Calculated properties

YMn2SnSi in I4mm, #107 was studied in r2SCAN, where its unit cell volume equals 193.0 Å³, its number of formula units Z equals 2 and its volume per atom equals 19.30 Å³.
Hg2IF3 in P3m1, #156 was studied in r2SCAN+D4, where its unit cell volume equals 118.3 Å³ and its number of atoms in the cell equals 6.
Ir5Ni in P4/mmm, #123 was studied in r2SCAN+rVV10, where its unit cell volume (6 atoms) equals 80.92 Å³ and its volume per atom equals 13.49 Å³.
Within r2SCAN, BiGaAl2Sb4 in P-4m2, #115 is found to have a unit cell volume (8 atoms) of 259.9 Å³.
Within r2SCAN, Ba2CaTi3O9 in P-3m1, #164 is found to have a unit cell volume (15 atoms) of 184.7 Å³.
RaLaCl4 in C2/c, #15 was studied in r2SCAN+rVV10, where its unit cell volume equals 736.1 Å³ and its number of atoms in the cell equals 24.
Within PBEsol, SrCu2PbSe4 in Ama2, #40 is found to have a unit cell volume of 789.7 Å³ and a number of atoms in the cell of 32.
Within PBE, Pb4SeTe3 in P4/mmm, #123 is found to have a unit cell volume of 271.8 Å³ and a number of formula units Z of 1.
Sc2Zr2Co2In5 in P2/m, #10 was studied in r2SCAN, where its unit cell volume (11 atoms) equals 223.7 Å³.
Within r2SCAN, ScW2C3 in Immm, #71 is found to have a unit cell volume (12 atoms) of 128.6 Å³.
Within PET-MAD-S 1.6 (machine-learned potential), NbTi5C3N3 in P4mm, #99 is found to have a unit cell volume (Z = 1) of 121.1 Å³ and a volume per atom of 10.09 Å³.
Within r2SCAN, Ti6Mn9Ga2Si in R-3m, #166 is found to have a unit cell volume (hexagonal axes, 54 atoms) of 768.4 Å³ and a volume per atom of 14.23 Å³.
Within PBEsol, ZnCrF6 in R-3, #148 is found to have a unit cell volume (hexagonal axes) of 288.2 Å³, a number of atoms in the cell of 24 and a volume per atom of 12.01 Å³.
Within HSE06+D3, Mg2H2O3 in P-3m1, #164 is found to have a unit cell volume of 58.31 Å³ and a number of formula units Z of 1.
Within PBEsol, Sr2AlAu in Amm2, #38 is found to have a unit cell volume (8 atoms) of 244.4 Å³ and a volume per atom of 30.55 Å³.
Within r2SCAN, BaAu9In2 in R-3m, #166 is found to have a unit cell volume (hexagonal axes) of 764.6 Å³ and a number of atoms in the cell of 36.
Fe5PtNi4 in P4/mmm was studied in SevenNet-0 (machine-learned potential), where its unit cell volume (10 atoms) equals 119.0 Å³ and its volume per atom equals 11.90 Å³.
Within HSE06, KMn2H7 in Cmmm is found to have a unit cell volume of 198.7 Å³, a number of formula units Z of 2 and a volume per atom of 9.935 Å³.
Within r2SCAN+rVV10, Cs3AgCl4 in P-4m2, #115 is found to have a unit cell volume of 512.0 Å³ and a number of atoms in the cell of 16.
Within SevenNet-l3i5 (machine-learned potential), Rh3Sn in I4/mmm, #139 is found to have a unit cell volume (8 atoms) of 125.2 Å³.
Within vdW-DF2, KInS2 in C2/c, #15 is found to have a unit cell volume (Z = 16) of 1933 Å³.
Within PBEsol, FeCoNi2 in I4/mmm, #139 is found to have a unit cell volume (8 atoms) of 84.69 Å³.
KScZr2O6 in Amm2, #38 was studied in r2SCAN, where its unit cell volume (20 atoms) equals 282.4 Å³.
Within r2SCAN, SnSiO4 in R-3m is found to have a unit cell volume (hexagonal axes, 36 atoms) of 802.0 Å³.
wurtzite InSb in P63mc was studied in LDA, where its unit cell volume equals 134.9 Å³ and its number of atoms in the cell equals 4.
Ba2YTaO6 in Fm-3m was studied in r2SCAN+rVV10, where its unit cell volume equals 599.6 Å³ and its number of atoms in the cell equals 40.
Within LDA, HfZrAl in Ima2, #46 is found to have a unit cell volume (12 atoms) of 233.8 Å³.
Within PBE, cubic antiperovskite Ca3GeO in Pm-3m, #221 is found to have a unit cell volume (Z = 1) of 107.5 Å³ and a volume per atom of 21.50 Å³.
Li6GeWS8 in P-42m, #111 was studied in RPBE, where its unit cell volume equals 472.0 Å³ and its number of formula units Z equals 1.
Within PET-OMat-S (machine-learned potential), CuGa3As2Te2 in P-4m2, #115 is found to have a unit cell volume (Z = 1) of 207.7 Å³.
Within PBEsol, α-quartz silicon(IV) oxide is found to have a unit cell volume (Z = 3) of 115.3 Å³.
cubic spinel Zn2GeO4 in Fd-3m was studied in PBE, where its unit cell volume (56 atoms) equals 604.5 Å³.